- AgAu2Zn2 in C2/m, No. 12: r2SCAN meta-GGA Fermi-level density of states g(E_F) in the presence of SOC 0.23 per eV per atom
- a-(ZrO2)0.69(SiO2)0.25(HfO2)0.06: r2SCAN+rVV10 (remark: a learned potential made the glass) harmonic vibrational heat capacity per unit mass at 100 K 0.179 J/g·K, harmonic vibrational heat capacity per unit mass at 150 K 0.283 J/g·K, harmonic vibrational heat capacity per unit mass at 200 K 0.365 J/g·K, harmonic vibrational heat capacity per unit mass at 250 K 0.428 J/g·K, harmonic vibrational heat capacity per unit mass at 300 K 0.475 J/g·K, harmonic vibrational heat capacity per unit mass at 400 K 0.538 J/g·K